First-principles data

Crystal & Space group & System & Method & Remark & Result \\
\hline
monoclinic Sc$_2$InN$_3$ & C2/c, no. 15 & (010)-oriented surface, 9.6 Å film & HSE06 hybrid DFT & - & surface electron affinity (EA) 3.26 eV \\
monoclinic WAlSe$_4$ & C2/m, no. 12 & - & LC-ωPBE & doubtful & calculated E$_{gap}$ 3.69 eV \\